Calculated properties

r2SCAN+rVV10 run on trigonal HfTe2(0001) on cubic AlAs(111)A, fit 2 (remark: this method failed a lab check: work of separation) finished: work of separation = 0.508 J/m²
r2SCAN+rVV10 run on C2/c Ta2O5(100) on P-3m1 Ba5Ta4O15(0001) finished: work of separation = 0.782 J/m², shortest distance across = 2.07 Å, interface dipole = 2.35 eV
r2SCAN+rVV10 run on hexagonal Zr5Ge3(0001) on fcc Au(111) finished: work of separation = 3.44 J/m², shortest distance across = 2.60 Å, contact potential = -2.47 eV
r2SCAN+rVV10 run on trigonal BaMg2Bi2(0001) on monoclinic In2Ge2O7(010) finished: work of separation = 1.98 J/m², shortest distance across = 1.89 Å
r2SCAN+rVV10 run on P4/mmm NbRu(101) on Pm-3m SrTiO3(110) (remark: this method failed a lab check: work of separation) finished: work of separation = 2.44 J/m²
r2SCAN+rVV10 run on chalcopyrite CaGeN2(101) on monoclinic SrGa4O7(100) finished: work of separation = 2.96 J/m², shortest distance across = 1.82 Å, interface dipole = -3.04 eV
r2SCAN+rVV10 run on β′-TaRu(101) on rhombohedral LaAlO3(11-20) (remark: this method failed a lab check: work of separation) finished: work of separation = 2.68 J/m²
r2SCAN+rVV10 run on P-3c1 Mg4Ta2O9(0001) on C2/m In2Ge2O7(010) finished: work of separation = 1.88 J/m², shortest distance across = 1.88 Å, interface dipole = -2.35 eV
r2SCAN+rVV10 run on cubic BaZrO3(100) on palmierite-type Ba3V2O8(0001) finished: work of separation = 0.867 J/m², shortest distance across = 2.18 Å, interface dipole = 2.21 eV
r2SCAN+rVV10 run on Fm-3m KCl(100) on F-43m ErNiSb(100) finished: work of separation = 0.717 J/m², shortest distance across = 2.68 Å, interface dipole = -2.50 eV
r2SCAN+rVV10 run on tetragonal HfO2(101) on cubic CdTe(110) finished: work of separation = 0.465 J/m², shortest distance across = 2.32 Å, interface dipole = -0.175 eV
r2SCAN+rVV10 run on bcc Li(110) on tetragonal Fe2B(101), fit 2 finished: work of separation = 2.22 J/m², shortest distance across = 2.30 Å, contact potential = -0.913 eV
r2SCAN+rVV10 run on fluorite-type PrH2(111) on trigonal MgBr2(0001) (remark: this method failed a lab check: work of separation) finished: work of separation = 0.354 J/m²
r2SCAN+rVV10 run on cubic GaAs(110) on ferroelectric orthorhombic HfO2(110) finished: work of separation = 0.85 J/m², shortest distance across = 1.85 Å, interface dipole = 1.90 eV
r2SCAN+rVV10 run on Heusler Co2FeGa(100) on cubic BaNbO3(100), fit 2 finished: work of separation = 3.97 J/m², shortest distance across = 1.93 Å, contact potential = 1.73 eV
r2SCAN+rVV10 run on Pnma PtSi(100) on F-43m BeS(111)B (remark: this method failed a lab check: work of separation) finished: work of separation = 1.89 J/m²
r2SCAN+rVV10 run on CsCl-type PrCd(110) on CaFe2O4-type SrY2O4(101) (remark: this method failed a lab check: work of separation) finished: work of separation = 0.852 J/m²
r2SCAN+rVV10 run on hexagonal WS2(0001) on GaSe(0001) (P63/mmc) finished: work of separation = 0.251 J/m², shortest distance across = 3.52 Å, interface dipole = 0.0482 eV
r2SCAN+rVV10 run on fcc Rh(111) on monoclinic Lu2SiO5(11-1) (remark: this method failed a lab check: work of separation) finished: work of separation = 1.36 J/m²
r2SCAN+rVV10 run on P63/mmc Sm(0001) on Fm-3m TiN(100) finished: work of separation = 2.28 J/m², shortest distance across = 2.47 Å, contact potential = 0.60 eV
r2SCAN+rVV10 run on C2/c BiVO4(010) on P4/nmm WO3(001) finished: work of separation = 0.70 J/m², shortest distance across = 2.17 Å
r2SCAN+rVV10 run on cubic V3Sn(110) on cubic SrTiO3(110) (remark: this method failed a lab check: work of separation) finished: work of separation = 2.62 J/m²
r2SCAN+rVV10 run on Cmcm NbB(010) on I4/mcm Ta5Si3(110) finished: work of separation = 4.57 J/m², shortest distance across = 2.47 Å, contact potential = -0.194 eV
r2SCAN+rVV10 run on rhombohedral KTbS2(10-14) on tetragonal Cs2HgO2(110) finished: work of separation = 0.519 J/m², shortest distance across = 2.21 Å, interface dipole = 1.92 eV